First-principles data

With r2SCAN meta-GGA, we obtain for Eu2PdGe (Amm2, orthorhombic) a volume of the conventional unit cell (8 atoms) of 209.0 Å³ and a volume per atom of 26.13 Å³.
Calculations on MgPbMo2O8 (I-4, tetragonal) with DFT (PBEsol) yield a conventional cell volume of 307.1 Å³ and a number of atoms in the cell of 24.
Calculations on CsRb2PaO4 (C2/m, monoclinic) with r2SCAN meta-GGA yield a unit cell volume (Z = 2) of 340.3 Å³.
With DFT-LDA, we obtain for SnTe2 (P2_1/c, monoclinic) a cell volume V (Z = 4) of 407.0 Å³.